Calculated properties

| formula | space group | method | result |
|---|---|---|---|
| CuLaCaSeS₂ | Cmcm | r²SCAN | occupied Se 4p band center relative to the valence band maximum -2.61 eV; number of electrons in occupied 3p states per S atom 5.0; occupied S 3p band center relative to the valence band maximum -2.56 eV |
| Th₂LaLiN₄ | Cmcm | r²SCAN | a-axis hole effective mass 0.63 m_e; hole effective mass along the b axis 0.85 m_e; hole effective mass along [001] 2.5 m_e |